compound & space group & method & result \\
\hline
Ba3Bi2O7 & I4/mmm & r²SCAN & Ba 5d partial density of states at the Fermi level per eV per Ba atom 0.011; Bi 6s partial density of states at the Fermi level per eV per Bi atom 0.23; Bi 6p partial density of states at the Fermi level per eV per Bi atom 0.050; O 2p partial density of states at the Fermi level per eV per O atom 0.15 \\
ordered LaIn$_{2.5}$Ga$_{0.5}$ & Amm2, #38 & r²SCAN & La 5d partial density of states at the Fermi level per eV per La atom 0.47; La 4f partial density of states at the Fermi level per eV per La atom 0.094; In 5s partial density of states at the Fermi level per eV per In atom 0.031; In 5p partial density of states at the Fermi level per eV per In atom 0.22; Ga 4s partial density of states at the Fermi level per eV per Ga atom 0.032; Ga 4p partial density of states at the Fermi level per eV per Ga atom 0.22 \\
In$_7$HfMg$_4$ & P$\bar{3}$m1, #164 & r²SCAN & Hf 5d partial density of states at the Fermi level per eV per Hf atom 1.36; In 5s partial density of states at the Fermi level per eV per In atom 0.10; In 5p partial density of states at the Fermi level per eV per In atom 0.36 \\
Ga$_3$PdCa$_3$ & C2/m, #12 & r²SCAN & Ca 3d partial density of states at the Fermi level per eV per Ca atom 0.37; Pd 4d partial density of states at the Fermi level per eV per Pd atom 0.20; Ga 4s partial density of states at the Fermi level per eV per Ga atom 0.026; Ga 4p partial density of states at the Fermi level per eV per Ga atom 0.70 \\
CeY2Pb7 & Cmmm & r²SCAN & Ce 5d partial density of states at the Fermi level per eV per Ce atom 0.36; Ce 4f partial density of states at the Fermi level per eV per Ce atom 0.89; Y 4d partial density of states at the Fermi level per eV per Y atom 0.60; Pb 6s partial density of states at the Fermi level per eV per Pb atom 0.054; Pb 6p partial density of states at the Fermi level per eV per Pb atom 0.37 \\
AlZn$_2$Ag & R$\bar{3}$m, #166 & r²SCAN & Ag 4d partial density of states at the Fermi level per eV per Ag atom 0.031; Zn 3d partial density of states at the Fermi level per eV per Zn atom 0.007; Al 3p partial density of states at the Fermi level per eV per Al atom 0.28 \\
MgZr$_4$C$_2$Bi & P$\bar{6}$m2, #187 & r²SCAN & Zr 4d partial density of states at the Fermi level per eV per Zr atom 0.70; C 2p partial density of states at the Fermi level per eV per C atom 0.095; Bi 6s partial density of states at the Fermi level per eV per Bi atom 0.030; Bi 6p partial density of states at the Fermi level per eV per Bi atom 0.41 \\
Co$_2$ScCP & Cmcm, #63 & r²SCAN & Sc 3d partial density of states at the Fermi level per eV per Sc atom 0.70; Co 3d partial density of states at the Fermi level per eV per Co atom 0.99; C 2p partial density of states at the Fermi level per eV per C atom 0.40; P 3p partial density of states at the Fermi level per eV per P atom 0.19 \\
GaMn$_2$YC & Cmcm, #63 & r²SCAN & Y 4d partial density of states at the Fermi level per eV per Y atom 0.27; Mn 3d partial density of states at the Fermi level per eV per Mn atom 0.47; Ga 4s partial density of states at the Fermi level per eV per Ga atom 0.016; Ga 4p partial density of states at the Fermi level per eV per Ga atom 0.16; C 2p partial density of states at the Fermi level per eV per C atom 0.11 \\
AlAuSe$_2$ & P2$_1$/m, #11 & r2SCAN+rVV10 & Au 5d partial density of states at the Fermi level per eV per Au atom 0.064; Al 3p partial density of states at the Fermi level per eV per Al atom 0.007; Se 4p partial density of states at the Fermi level per eV per Se atom 0.061 \\
Sr2ZrIrO6 & Fm-3m & r²SCAN & Sr 4d partial density of states at the Fermi level per eV per Sr atom 0.044; Zr 4d partial density of states at the Fermi level per eV per Zr atom 0.034; Ir 5d partial density of states at the Fermi level per eV per Ir atom 1.77; O 2p partial density of states at the Fermi level per eV per O atom 0.18 \\
V$_5$Sb$_4$ & I4/m, #87 & r²SCAN & V 3d partial density of states at the Fermi level per eV per V atom 0.44; Sb 5s partial density of states at the Fermi level per eV per Sb atom 0.006; Sb 5p partial density of states at the Fermi level per eV per Sb atom 0.11 \\